Calculated properties

Q: What does r2SCAN give for Ba3Pd4Zn2In2 (space group P-3m1)?
A: The EFG tensor eigenvalue Vzz for Zn is 7.27 ×10²¹ V/m², the Zn quadrupolar asymmetry parameter ηQ is 0.00, the Zn NQCC (absolute value) is 21.5 MHz, the highest NQR transition frequency for Zn is 6.44 MHz, the EFG tensor eigenvalue Vzz for In is 1.53 ×10²¹ V/m² and the In quadrupolar asymmetry parameter ηQ is 0.00.

Task: estimate the r²SCAN+rVV10 result for CaAgCl3 (space group C2/m).
Answer: EFG tensor eigenvalue Vzz for Ag 9.59 ×10²¹ V/m², Ag quadrupolar asymmetry parameter ηQ 0.24, EFG tensor eigenvalue Vzz for Ca 0.90 ×10²¹ V/m², Ca quadrupolar asymmetry parameter ηQ 0.56, Ca NQCC (absolute value) 0.886 MHz and highest NQR transition frequency for Ca 0.184 MHz

Task: estimate the r²SCAN+U+rVV10 result for CrSbO2F6 (space group P-1).
Answer: EFG tensor eigenvalue Vzz for Cr -7.34 ×10²¹ V/m², Cr quadrupolar asymmetry parameter ηQ 0.07, Cr NQCC (absolute value) 26.6 MHz, highest NQR transition frequency for Cr 13.3 MHz, EFG tensor eigenvalue Vzz for Sb 6.31 ×10²¹ V/m² and Sb quadrupolar asymmetry parameter ηQ 0.94

Task: estimate the r²SCAN+rVV10 result for Rb2TlIrCl6 (space group Pmmn).
Answer: EFG tensor eigenvalue Vzz for Rb 1.33 ×10²¹ V/m², Rb quadrupolar asymmetry parameter ηQ 0.27, Rb NQCC (absolute value) 4.31 MHz, highest NQR transition frequency for Rb 2.18 MHz and EFG tensor eigenvalue Vzz for Tl 1.65 ×10²¹ V/m²

Q: What does r²SCAN+rVV10 give for CsMgAt3 (space group P6_3/mmc)?
A: The EFG tensor eigenvalue Vzz for Cs is 2.49 ×10²¹ V/m², the Cs quadrupolar asymmetry parameter ηQ is 0.00, the Cs NQCC (absolute value) is 0.207 MHz, the highest NQR transition frequency for Cs is 0.044 MHz, the EFG tensor eigenvalue Vzz for Mg is -0.071 ×10²¹ V/m² and the Mg quadrupolar asymmetry parameter ηQ is 0.00.

Q: What does r2SCAN give for BaV2O5(SeO3) (space group Pnma)?
A: The EFG tensor eigenvalue Vzz for Ba is 3.75 ×10²¹ V/m², the Ba quadrupolar asymmetry parameter ηQ is 0.77, the Ba NQCC (absolute value) is 21.4 MHz, the highest NQR transition frequency for Ba is 11.7 MHz, the EFG tensor eigenvalue Vzz for Se is -36.6 ×10²¹ V/m² and the Se quadrupolar asymmetry parameter ηQ is 0.25.

Q: What does r2SCAN give for Ni15PdZn4 (space group P4/mmm)?
A: The EFG tensor eigenvalue Vzz for Pd is -1.16 ×10²¹ V/m², the Pd quadrupolar asymmetry parameter ηQ is 0.00, the Pd NQCC (absolute value) is 18.5 MHz and the highest NQR transition frequency for Pd is 5.54 MHz.

Task: estimate the r2SCAN result for LaNiN3 (space group C2/m).
Answer: EFG tensor eigenvalue Vzz for La -11.9 ×10²¹ V/m², La quadrupolar asymmetry parameter ηQ 0.27, La NQCC (absolute value) 59.4 MHz, highest NQR transition frequency for La 12.6 MHz, EFG tensor eigenvalue Vzz for Ni -10.7 ×10²¹ V/m² and Ni quadrupolar asymmetry parameter ηQ 0.63